Computed values

* Bi1 Gd1 O3 in R-3, No. 148, at 300 K: DFT (r2SCAN) lattice thermal conductivity 3.2 W/(m·K), lattice thermal conductivity without isotope scattering 3.2 W/(m·K), κL at 100 nm grain size 2.4 W/(m·K), phononic thermal diffusivity 1.4 mm²/s, isochoric heat capacity per unit volume 2.24 MJ/(m³ K), anharmonic phonon linewidth as a percentage of phonon frequency (weighted by heat capacity) 4.5
* Ge1 La2 S5 in P21/c, No. 14, at 300 K: DFT (r2SCAN) κL,a 1.5 W/(m·K), lattice thermal conductivity along the b axis 1.7 W/(m·K), κph ∥ c 1.7 W/(m·K)